Simulation summary

NbCuGe2 (P4/nmm) / r²SCAN / unit cell volume (8 atoms): 121.2 Å³
PdZnAs (F-43m) / DFT-LDA / unit cell volume: 201.0 Å³ / number of formula units Z: 4
InGa2Sb2Bi (P3m1) / PET-OMAD-S (machine-learned potential) / unit cell volume (Z = 1): 189.4 Å³
BiPO4 (I41/a) / CHGNet 0.3.0 (machine-learned potential) / unit cell volume (Z = 4): 290.1 Å³
Al7N2P3As2 (Cm) / GFN1-xTB (tight binding) / unit cell volume (28 atoms): 515.2 Å³
C3Cl6 (P-1) / rVV10 / unit cell volume: 382.6 Å³ / number of atoms in the cell: 18 / volume per atom: 21.26 Å³
ordered ZnS0.4Se0.4Te0.2 (R3m) / PET-OMat-S (machine-learned potential) / unit cell volume (hexagonal axes): 575.0 Å³ / number of atoms in the cell: 30
Ta3WMo4Ru4Pt4 (Immm) / r²SCAN / unit cell volume: 487.1 Å³ / number of atoms in the cell: 32 / volume per atom: 15.22 Å³
Sn3Ge5 (P3m1) / PET-OMat-S+D3(BJ) (machine-learned potential) / unit cell volume: 442.2 Å³ / number of formula units Z: 2
SrZn2P2 (P-3m1) / PET-MAD-S 1.6 (machine-learned potential) / unit cell volume (Z = 1): 102.4 Å³
β-Nb2C (P-31m) / SevenNet-0 (machine-learned potential) / unit cell volume (9 atoms): 128.9 Å³
Ni2Al (P-3m1) / GGA-PBEsol / unit cell volume (6 atoms): 67.13 Å³ / volume per atom: 11.19 Å³
Pd2PtNi5 (P4/mmm) / SevenNet-l3i5 (machine-learned potential) / unit cell volume (8 atoms): 102.7 Å³
LiPt2 (Fd-3m) / OFR2 / unit cell volume: 397.1 Å³ / number of formula units Z: 8 / volume per atom: 16.55 Å³
Mg3PdAl (Pmmn) / r²SCAN / unit cell volume: 192.5 Å³ / number of formula units Z: 2
TiMnPt2 (I4/mmm) / r²SCAN / unit cell volume (8 atoms): 120.2 Å³
Cu3Au-type MnNi3 / revTPSS / unit cell volume (Z = 1): 43.31 Å³
Ni3OsIr2Pt2 (P4/nmm) / r²SCAN / unit cell volume: 211.4 Å³ / number of atoms in the cell: 16
N (Cmcm) / HSE06+D3 (remark: doubtful: two programs disagree under rev-vdW-DF2) / unit cell volume (8 atoms): 170.4 Å³
K2ZrBr2Cl4 (C2/m) / r2SCAN+rVV10 / unit cell volume: 522.9 Å³ / number of atoms in the cell: 18
TbPt2Si (Pnma) / r²SCAN / unit cell volume (16 atoms): 280.0 Å³
TaBr4Cl (P-1) / r²SCAN / unit cell volume (12 atoms): 393.8 Å³ / volume per atom: 32.82 Å³
NaWO3 (Pm-3m) / GGA-PBEsol / unit cell volume (5 atoms): 58.22 Å³
Ti2VGe6 (C222) / r2SCAN-L / unit cell volume (18 atoms): 278.5 Å³
Ba2HgF6 (P-3m1) / r2SCAN0 / unit cell volume: 146.2 Å³ / number of formula units Z: 1 / volume per atom: 16.24 Å³
Cs2Nb4O11 (Imma) / r²SCAN / unit cell volume: 2288 Å³ / number of atoms in the cell: 136
Ca4Au3Bi (R-3m) / GGA-PBEsol / unit cell volume (hexagonal axes, Z = 3): 588.3 Å³
rock-salt InN (Fm-3m) / CHGNet 0.3.0 (machine-learned potential) / unit cell volume: 105.6 Å³ / number of atoms in the cell: 8
MoGaAl4 (C2221) / r²SCAN / unit cell volume (Z = 4): 363.6 Å³
Sc3C4 (P4/mcc) / r²SCAN / unit cell volume (Z = 10): 836.5 Å³
Al4Ti3O12 (R-3) / GGA-PBEsol / unit cell volume (hexagonal axes): 535.8 Å³ / number of formula units Z: 3
Cd5Be2S6Se (R3m) / GGA-PBEsol / unit cell volume (hexagonal axes, 42 atoms): 926.8 Å³